First-principles data

At the SevenNet-0 (machine-learned potential) level, GaZn₂AgO₄ (I-42m, tetragonal) shows a formation energy of -1.30 eV/atom.
According to r2SCAN, CuY₂Si₂ (C2/m, monoclinic) has an elastic constant (C11) of 168 GPa, an elastic constant (C12) of 66.3 GPa, an elastic constant (C13) of 46.4 GPa, an elastic constant (C22) of 183 GPa, an elastic constant (C23) of 55.1 GPa and an elastic constant (C33) of 193 GPa.
According to PET-OMat-S (machine-learned potential), NaRb₂TeH (P4/mmm, tetragonal) has a lowest optical phonon at the zone centre (negative if imaginary) of -57.18 cm⁻¹.
According to r2SCAN, FeMo₄Zr₉ (P6₃/mmc, hexagonal) has a mean on site force constant (Zr) of 118 N/m, a mean on site force constant (Mo) of 161 N/m and a mean on site force constant (Fe) of 98 N/m.
According to r2SCAN+rVV10, Ho2MgSe4 (Fd-3m) (at 600 K) has a lattice thermal conductivity of 2.4 W/(m K), an isotopically pure lattice thermal conductivity of 2.4 W/(m K), a lattice thermal conductivity in 100 nm grains of 1.5 W/(m K), a lattice thermal diffusivity of 1.6 mm²/s, an isochoric heat capacity of 1.50 MJ/(m³ K) and a heat capacity weighted anharmonic linewidth percent of frequency of 3.2.
At the HSE06 + SOC level, hole-type charge carriers in MoMgSr₂O₆ (I4/m, tetragonal) shows a Seebeck coefficient at 300 K (doping 1e+18 per cm³) of 735 μV/K, a Seebeck coefficient at 300 K (doping 1e+19 per cm³) of 537 μV/K, a Seebeck coefficient at 300 K (doping 1e+20 per cm³) of 339 μV/K and a Seebeck coefficient at 300 K (doping 1e+21 per cm³) of 146 μV/K.
According to r2SCAN+rVV10, TcRbO₂F₄ (P-42₁m, tetragonal) has an electrons per atom (filled shells, F 2p) of 5.6 and a band centre from the valence band top (filled shells, F 2p) of -1.85 eV.
At the PET-OMat-S (machine-learned potential) level, GaSn₂Ti₃Zr₃ (P-62m, hexagonal) shows an elastic constant C44 of 78.98 GPa, a Poisson's ratio (Hill average) of 0.274, a longitudinal speed of sound in a polycrystal of 5.288 km/s, a transverse speed of sound in a polycrystal of 2.949 km/s and an elastic Debye temperature of 358.1 K.
At the PBEsol level, NbBa₂LiO₆ (Fm-3m, cubic) (remark: doubtful: a missing or small moment may come from starting with too little spin, or none) shows a phonon-limited resistivity at 300 K of 148.3 μΩ cm.
At the r2SCAN level, MnP-type ZrTe shows a mean linear thermal expansion at 300 K of 10.0 ppm/K, a mean linear thermal expansion from 300 to 1000 K of 10.4 ppm/K, a fully quasi harmonic thermal expansion at 300 K of 10.5 ppm/K, an electrons part of thermal expansion of 0.1 ppm/K, a mean Gruneisen parameter at 300 K of 1.64 and a thermal pressure at 300 K of 2.7 MPa/K.
At the r2SCAN level, ZrSc₂CaO₆ (R3, rhombohedral) (at 2.5 GPa) shows a volume of 12.3 Å³/atom.
At the r2SCAN level, CrMo₅V₄ (P4/mmm, tetragonal) (remark: metallic, and in good metals electrons carry most of the heat) shows a bulk over shear modulus of 3.05, a longitudinal sound speed of 6.39 km/s, a transverse sound speed of 3.05 km/s, a mean sound speed of 3.43 km/s, a Debye temperature of 423 K and a minimum lattice thermal conductivity of 1.2 W/(m K).
At the r2SCAN+rVV10 level, Sn₂CuAs₃ (Cc, monoclinic) shows a vibrational free energy (50 K) of 27 meV/atom, a vibrational free energy (100 K) of 22 meV/atom, a vibrational free energy (200 K) of 0.0 meV/atom, a vibrational free energy (298 K) of -33 meV/atom, a vibrational free energy (600 K) of -178 meV/atom and a vibrational free energy (1000 K) of -430 meV/atom.
At the HSE06 level, Cd₅SSe₄ (R3m, rhombohedral) shows a formation energy of -0.77 eV/atom.
According to r2SCAN with HSE06 band edges, antisite F on the O sublattice (F_O) in K₃CO₃F (R-3c, rhombohedral) has a unpaired electrons (charge +1) of 0.00, a unpaired electrons (charge 0) of 1 and a unpaired electrons (charge -1) of 0.00.
According to HSE06, CaSrSiO₄ (P2₁/m, monoclinic) has a calculated band gap of 6.34 eV.